When MgHfNiZn (space group F-43m) (on the lattice of MgHfPtZn) is calculated with PBEsol+DMFT, the coefficient of the T-linear term in the electronic heat capacity is 6.712 mJ/(mol K²).

We ran PBEsol+DMFT on Co7Cu (space group Fm-3m) and found that its coefficient of the T-linear term in the electronic heat capacity is 191.52 mJ/(mol K²).

When YV2Al4 (space group I4/mmm) is calculated with PBEsol+DMFT, the coefficient of the T-linear term in the electronic heat capacity is 11.921 mJ/(mol K²).

When Rh3Ni5 (space group Cmmm) is calculated with PBEsol+DMFT, the coefficient of the T-linear term in the electronic heat capacity is 51.264 mJ/(mol K²).

When a (110)-oriented slab of WIr3Co2 (≈8-Å-thick layer, indices in the ordered crystal's lattice basis) is calculated with PBEsol+DMFT, the coefficient of the T-linear term in the electronic heat capacity is 38.406 mJ/(mol K²).

We ran PBEsol+DMFT on the (11-20) surface of Ta2NbVN4 (space group P-6m2) (5.8 Å film) and found that its coefficient of the T-linear term in the electronic heat capacity is 19.744 mJ/(mol K²).

When RhPtNiGa (space group F-43m) is calculated with PBEsol+DMFT, the coefficient of the T-linear term in the electronic heat capacity is 29.540 mJ/(mol K²).

We ran PBEsol+DMFT on NiTa2S6 (space group C2/m) and found that its coefficient of the T-linear term in the electronic heat capacity is 3.231 mJ/(mol K²).